According to GGA-PBEsol, GeSi4C5 (space group I-4) has a lowest optical phonon at the zone centre (negative if imaginary) of 276.9 cm⁻¹, a mean electronic relative permittivity of 7.286, a mean linear thermal expansion coefficient at 300 K of 2.542 10⁻⁶/K, a mean Grüneisen parameter at 300 K of 0.736, a heat capacity at constant pressure at 300 K of 142.4 J/(mol K) and an entropy at 298.15 K of 96.15 J/(mol K). At the PBEsol+DMFT level, cubic TiIr2 (space group Fd-3m) shows an electronic heat capacity coefficient γ of 10.539 mJ/(mol K²). At the PBEsol+DMFT level, tetragonal MnGaAl (space group P4_2/mmc) shows an electronic heat capacity coefficient γ of 26.403 mJ/(mol K²). At the GGA-PBEsol level, rhombohedral In4PAs2Sb (space group R3m) shows a lowest optical phonon at the zone centre (negative if imaginary) of 29.24 cm⁻¹, a mean linear thermal expansion coefficient at 300 K of 5.321 10⁻⁶/K, a mean Grüneisen parameter at 300 K of 0.627, a heat capacity at constant pressure at 300 K of 189.84 J/(mol K) and an entropy at 298.15 K of 310.08 J/(mol K). According to r²SCAN+rVV10, orthorhombic Sr3CaS4 (space group Cmmm) has a vibrational entropy (50 K) of 20.0 J/(mol K), a vibrational entropy (100 K) of 79.2 J/(mol K), a vibrational entropy (200 K) of 184.8 J/(mol K), a vibrational entropy (298 K) of 256.8 J/(mol K), a vibrational entropy (600 K) of 392.0 J/(mol K) and a vibrational entropy (1000 K) of 492.8 J/(mol K). According to a learned potential, harmonic, on a structure that the potential relaxed and DFT didn't, Pb3SbF9 (space group P4/nmm) has a ratio of the lowest phonon gap's upper edge to its lower (1 if there is no gap) by a learned potential of 1.22, a zero-point energy by a learned potential of 34.5 meV per atom and a vibrational entropy at 298 K by a learned potential of 455 J/(mol K). At the r²SCAN level, monoclinic V2Co3Pt4 (space group C2/m) shows an energy above hull of 56 meV/atom, a cohesive energy of 5.49 eV/atom, a states at Fermi level of 0.78 per eV per atom, an unenhanced Sommerfeld coefficient of 16.65 mJ/(mol K²), a density of 14.59 g/cm³ and a formation energy with spin-orbit coupling of -0.348 eV/atom. At the r²SCAN level, monoclinic Zr4Pd3Pt (space group Pm) shows an energy above hull of 6 meV/atom, a cohesive energy of 5.90 eV/atom, a states at Fermi level of 0.71 per eV per atom, an unenhanced Sommerfeld coefficient of 13.44 mJ/(mol K²), a density of 9.59 g/cm³ and a formation energy with spin-orbit coupling of -0.806 eV/atom. At the r²SCAN level, cubic Sc2Co21B6 (space group Fm-3m) shows a vibrational entropy (50 K) of 29 J/(mol K), a vibrational entropy (100 K) of 157 J/(mol K), a vibrational entropy (200 K) of 450 J/(mol K), a vibrational entropy (298 K) of 679 J/(mol K), a vibrational entropy (600 K) of 1143 J/(mol K) and a vibrational entropy (1000 K) of 1502 J/(mol K). At the r²SCAN level, tetragonal LaCoRhP2 (space group I-4m2) shows an energy above hull of 43 meV/atom, a cohesive energy of 5.25 eV/atom, a states at Fermi level of 0.49 per eV per atom, an unenhanced Sommerfeld coefficient of 5.75 mJ/(mol K²) and a density of 7.04 g/cm³. According to r²SCAN+U, cubic LaCu3O4 (space group Pm-3n) has an energy above hull of 79 meV/atom, a states at Fermi level of 0.22 per eV per atom, an unenhanced Sommerfeld coefficient of 4.24 mJ/(mol K²) and a density of 6.83 g/cm³. At the r²SCAN+rVV10 level, trigonal NaAgSbBr6 (space group P312) shows an energy above hull of 53 meV/atom, a cohesive energy of 2.53 eV/atom, a states at Fermi level of 0.59 per eV per atom, an unenhanced Sommerfeld coefficient of 12.51 mJ/(mol K²), a density of 4.48 g/cm³ and a formation energy with spin-orbit coupling of -0.748 eV/atom. At the PBEsol+DMFT level, tetragonal MgCo2In (space group P4/mmm) shows an electronic heat capacity coefficient γ of 8.784 mJ/(mol K²). According to PBEsol+DMFT, tetragonal LiNi2P2 (space group I4/mmm) ((001) biaxial strain, ε = +4.5%) has an electronic heat capacity coefficient γ of 7.240 mJ/(mol K²). According to r²SCAN, Gd2Zn17 (space group P63/mmc) has an energy above hull of 0.0 meV/atom, a cohesive energy of 2.01 eV/atom, a states at Fermi level of 0.22 per eV per atom, an unenhanced Sommerfeld coefficient of 9.9 mJ/(mol K²) and a density of 8.01 g/cm³. According to r²SCAN, Nb4PtC2 (space group Cmcm) has an energy above hull of 34 meV/atom, a cohesive energy of 7.30 eV/atom, a states at Fermi level of 0.43 per eV per atom, an unenhanced Sommerfeld coefficient of 7.07 mJ/(mol K²), a density of 9.86 g/cm³ and a formation energy with spin-orbit coupling of -0.634 eV/atom. At the PBEsol+DMFT level, the tetragonal MgNi2P2(100) surface (space group I4/mmm) (7.6 Å thick layer) shows an electronic heat capacity coefficient γ of 7.595 mJ/(mol K²). According to r²SCAN, monoclinic Sr3Pt2Sn3 (space group C2/m) has an energy above hull of 80 meV/atom, a cohesive energy of 4.14 eV/atom, a states at Fermi level of 0.49 per eV per atom, an unenhanced Sommerfeld coefficient of 9.20 mJ/(mol K²), a density of 7.39 g/cm³ and a formation energy with spin-orbit coupling of -0.802 eV/atom. At the r²SCAN level, orthorhombic Sr2AuNpS5 (space group Cmc2_1) shows an energy above hull of 77 meV/atom, a cohesive energy of 4.59 eV/atom, a states at Fermi level of 0.23 per eV per atom, an unenhanced Sommerfeld coefficient of 4.95 mJ/(mol K²), a density of 5.88 g/cm³ and a formation energy with spin-orbit coupling of -1.648 eV/atom. At the r²SCAN level, Y2Ru5GeB2 (space group P4/mbm) shows an energy above hull of 42 meV/atom, a cohesive energy of 6.11 eV/atom, a states at Fermi level of 0.72 per eV per atom, an unenhanced Sommerfeld coefficient of 16.9 mJ/(mol K²) and a density of 9.26 g/cm³. At the r²SCAN+rVV10 level, CuCd2GaTe4 (space group I-42m) shows an isochoric heat capacity (50 K) of 94.4 J/(mol K), an isochoric heat capacity (100 K) of 155.2 J/(mol K), an isochoric heat capacity (200 K) of 186.4 J/(mol K), an isochoric heat capacity (298 K) of 193.6 J/(mol K), an isochoric heat capacity (600 K) of 197.6 J/(mol K) and an isochoric heat capacity (1000 K) of 199.2 J/(mol K). At the r²SCAN level, orthorhombic La3AuSi3 (space group Imm2) shows an energy above hull of 28 meV/atom, a cohesive energy of 5.01 eV/atom, a states at Fermi level of 0.47 per eV per atom, an unenhanced Sommerfeld coefficient of 7.77 mJ/(mol K²), a density of 6.62 g/cm³ and a formation energy with spin-orbit coupling of -0.851 eV/atom. According to PBEsol+DMFT, trigonal W2VSnTe8 (space group P3m1) has an electronic heat capacity coefficient γ of 25.25 mJ/(mol K²). According to r²SCAN+rVV10, amorphous As9Se51Te40 (remark: a learned potential made the glass) has a vibrational entropy at 300 K of 5.68 k_B per atom and a zero-point energy of 20.7 meV/atom. At the r²SCAN+rVV10 level, orthorhombic NaBNH5 (space group Pbca) shows an isochoric heat capacity (50 K) of 18.4 J/(mol K), an isochoric heat capacity (100 K) of 41.6 J/(mol K), an isochoric heat capacity (200 K) of 67.2 J/(mol K), an isochoric heat capacity (298 K) of 85.6 J/(mol K), an isochoric heat capacity (600 K) of 126.4 J/(mol K) and an isochoric heat capacity (1000 K) of 156.0 J/(mol K). At the GGA-PBEsol level, cubic MgYAu2 (space group Fm-3m) shows a lowest optical phonon at the zone centre (negative if imaginary) of 59.85 cm⁻¹, a mean linear thermal expansion coefficient at 300 K of 14.70 10⁻⁶/K, a mean Grüneisen parameter at 300 K of 2.064, a heat capacity at constant pressure at 300 K of 100.56 J/(mol K) and an entropy at 298.15 K of 181.64 J/(mol K). At the r²SCAN level, hexagonal PdAg2F (space group P-6m2) shows an energy above hull of 23 meV/atom, a cohesive energy of 3.29 eV/atom, a states at Fermi level of 0.29 per eV per atom, an unenhanced Sommerfeld coefficient of 2.76 mJ/(mol K²) and a density of 9.65 g/cm³. According to r²SCAN+U, Na2UF6 (space group Immm) has an isochoric heat capacity (50 K) of 44.1 J/(mol K), an isochoric heat capacity (100 K) of 109.8 J/(mol K), an isochoric heat capacity (200 K) of 175.5 J/(mol K), an isochoric heat capacity (298 K) of 198.9 J/(mol K), an isochoric heat capacity (600 K) of 217.8 J/(mol K) and an isochoric heat capacity (1000 K) of 222.3 J/(mol K). At the r²SCAN level, hexagonal Hf4InSnN2 (space group P-6m2) shows an energy above hull of 44 meV/atom, a cohesive energy of 6.20 eV/atom, a states at Fermi level of 0.37 per eV per atom, an unenhanced Sommerfeld coefficient of 7.04 mJ/(mol K²), a density of 12.15 g/cm³ and a formation energy with spin-orbit coupling of -1.111 eV/atom. At the r²SCAN level, trigonal AgCuSnF6 (space group P-31c) shows an energy above hull of 120 meV/atom, a cohesive energy of 3.69 eV/atom, a states at Fermi level of 0.29 per eV per atom, an unenhanced Sommerfeld coefficient of 6.30 mJ/(mol K²), a density of 4.99 g/cm³ and a formation energy with spin-orbit coupling of -1.988 eV/atom. According to GGA-PBEsol, orthorhombic YSbO4 (space group Cmmm) has a lowest optical phonon at the zone centre (negative if imaginary) of 98.45 cm⁻¹, a mean linear thermal expansion coefficient at 300 K of 2.735 10⁻⁶/K, a mean Grüneisen parameter at 300 K of 0.556, a heat capacity at constant pressure at 300 K of 115.68 J/(mol K) and an entropy at 298.15 K of 118.08 J/(mol K). At the r²SCAN level, Pt13In9 shows a volume change on forming from the elements of -10.60 %, a heat of formation of -1120.9 kJ/mol and an energy above competing phases of 117.3 kJ/mol.